hexagonal tungsten disilicide, (101̄0) biaxial strain, ε = -1%
functional: PBEsol
strain energy per atom: 4.544 meV/atom
average in-plane stress (σxx + σyy)/2 (tensile > 0): -5.553 GPa

MgNi₇ (#225), (001) biaxial strain, ε = -0.5%
functional: PET-OMat-S (machine-learned potential)
strain energy per atom: 0.353 meV/atom
average in-plane stress (σxx + σyy)/2 (tensile > 0): -1.019 GPa

BiRb₂SbO₄ (#5), +3% uniaxial deformation along [100]
functional: optPBE-vdW
strain energy per atom: 1.851 meV/atom
stress along the uniaxial loading direction (positive for tension): 0.980 GPa

scandium(III) sulfide (#12), -1.5% uniaxial deformation along [010]
functional: PBEsol
strain energy per atom: 1.681 meV/atom
stress along the uniaxial loading direction (positive for tension): -1.756 GPa